compound, space group, method, remark, result, measured
orthorhombic UFeO4, "Pca21, orthorhombic", r²SCAN+U, -, energy above the ground-state hull 114 meV/atom; density 7.76 g/cm³, -
orthorhombic LuTeO3Br, "Pnma, orthorhombic", r2SCAN meta-GGA, -, energy above the ground-state hull 0.0 meV/atom; cohesive energy per atom 4.95 eV atom⁻¹; density 6.09 g/cm³; formation energy E_f calculated with spin–orbit coupling (SOC) -2.196 eV atom⁻¹, -
CaCuSiO4·H2O, P21/c, r2SCAN meta-GGA, -, energy above the ground-state hull 3 meV/atom; cohesive energy per atom 5.06 eV atom⁻¹; density 3.38 g/cm³, "density = 3.359 g/cm³ (stringhamite, calculated from unit cell, X-ray)"
Na-ordered γ-Co2NaO4, -, r²SCAN+U, -, energy above the ground-state hull 0.0 meV/atom; density 4.52 g/cm³, -
orthorhombic CaHF3, "Cmce, orthorhombic", r2SCAN meta-GGA, -, energy above the ground-state hull 20 meV/atom; cohesive energy per atom 4.62 eV atom⁻¹; density 3.07 g/cm³, -
CsBiZn2Cl8, R-3, r²SCAN+rVV10, -, energy above the ground-state hull 21 meV/atom; cohesive energy per atom 2.96 eV atom⁻¹; density 3.82 g/cm³; formation energy E_f calculated with spin–orbit coupling (SOC) -1.493 eV atom⁻¹, -
rhombohedral CaTl3K3I8, "R-3m, rhombohedral", r²SCAN+rVV10, -, energy above the ground-state hull 27 meV/atom; cohesive energy per atom 2.89 eV atom⁻¹; density 4.42 g/cm³; formation energy E_f calculated with spin–orbit coupling (SOC) -1.271 eV atom⁻¹, -
monoclinic Tm5DyN6, "C2/m, monoclinic", r2SCAN meta-GGA, 4f levels left out, energy above the ground-state hull 5 meV/atom; density 10.92 g/cm³, -
triclinic FrH3Se2O6, "P1, triclinic", r2SCAN meta-GGA, -, energy above the ground-state hull 0.0 meV/atom; density 4.46 g/cm³; formation energy E_f calculated with spin–orbit coupling (SOC) -1.087 eV atom⁻¹, -
monoclinic Pu2CaK3O9, "Cm, monoclinic", r²SCAN+U, -, energy above the ground-state hull 41 meV/atom; density 5.66 g/cm³, -
orthorhombic RaAtBr, "Pnma, orthorhombic", r²SCAN+rVV10, -, energy above the ground-state hull 0.0 meV/atom; density 6.99 g/cm³; formation energy E_f calculated with spin–orbit coupling (SOC) -2.124 eV atom⁻¹, -
Ba3CuSb2O9, C2/m, r2SCAN meta-GGA, -, energy above the ground-state hull 7 meV/atom; cohesive energy per atom 4.88 eV atom⁻¹; density 6.99 g/cm³; formation energy E_f calculated with spin–orbit coupling (SOC) -2.163 eV atom⁻¹, -
triclinic CuLiRbBr4, "P-1, triclinic", r²SCAN+rVV10, -, energy above the ground-state hull 50 meV/atom; cohesive energy per atom 3.00 eV atom⁻¹; density 3.90 g/cm³, -
orthorhombic Sr2GeSe2S2, "Ama2, orthorhombic", r²SCAN+rVV10, -, energy above the ground-state hull 0.0 meV/atom; cohesive energy per atom 4.39 eV atom⁻¹; density 4.18 g/cm³, -
Cs2Tl3Cl5, C2/m, r²SCAN+rVV10, -, energy above the ground-state hull 52 meV/atom; cohesive energy per atom 3.13 eV atom⁻¹; density 4.92 g/cm³; formation energy E_f calculated with spin–orbit coupling (SOC) -1.561 eV atom⁻¹, -
orthorhombic MnLaBa2Te5, "Cmc21, orthorhombic", r²SCAN+rVV10, -, energy above the ground-state hull 73 meV/atom; cohesive energy per atom 4.29 eV atom⁻¹; density 5.61 g/cm³; formation energy E_f calculated with spin–orbit coupling (SOC) -1.548 eV atom⁻¹, -
rhombohedral RhTe6Cl3, "R-3c, rhombohedral", r²SCAN+rVV10, -, energy above the ground-state hull 0.0 meV/atom; cohesive energy per atom 2.97 eV atom⁻¹; density 5.58 g/cm³; formation energy E_f calculated with spin–orbit coupling (SOC) -0.480 eV atom⁻¹, -
NdOI, P4/nmm, r²SCAN+rVV10, 4f levels left out, energy above the ground-state hull 0.0 meV/atom; density 6.26 g/cm³; formation energy E_f calculated with spin–orbit coupling (SOC) -2.973 eV atom⁻¹, -
C16H16CuO4, P-1, r²SCAN+rVV10, -, energy above the ground-state hull 194 meV/atom; cohesive energy per atom 4.99 eV atom⁻¹; density 1.64 g/cm³, -
monoclinic Co4Y2Ba6O15, "P2/c, monoclinic", r²SCAN+U, -, energy above the ground-state hull 0.0 meV/atom; density 5.62 g/cm³, -
cubic ZrAu3NaSe4, "P-43m, cubic", r²SCAN+rVV10, -, energy above the ground-state hull 173 meV/atom; cohesive energy per atom 3.90 eV atom⁻¹; density 7.15 g/cm³; formation energy E_f calculated with spin–orbit coupling (SOC) -0.629 eV atom⁻¹, -
monoclinic HgSr4I8, "Cm, monoclinic", r²SCAN+rVV10, -, energy above the ground-state hull 63 meV/atom; cohesive energy per atom 3.28 eV atom⁻¹; density 4.23 g/cm³; formation energy E_f calculated with spin–orbit coupling (SOC) -1.707 eV atom⁻¹, -
triclinic UAu2KI8, "P-1, triclinic", r²SCAN+rVV10, -, energy above the ground-state hull 58 meV/atom; cohesive energy per atom 2.88 eV atom⁻¹; density 5.76 g/cm³; formation energy E_f calculated with spin–orbit coupling (SOC) -0.694 eV atom⁻¹, -
orthorhombic Ag2BAsS4, "Pmn21, orthorhombic", r2SCAN meta-GGA, -, energy above the ground-state hull 91 meV/atom; cohesive energy per atom 3.52 eV atom⁻¹; density 4.55 g/cm³, -